{"formula": "EuHBr", "sg": "P4/nmm", "case": "151Eu Mössbauer spectrum", "xc": "r2SCAN", "Eu isomer shift relative to EuF3 [mm/s]": -13.0, "Eu Mössbauer quadrupole coupling constant e²qQ [mm/s]": 6.30, "europium electric field gradient (V_zz) [×10²¹ V/m²]": 5.01, "asymmetry parameter of the electric field gradient at Eu": 0.00}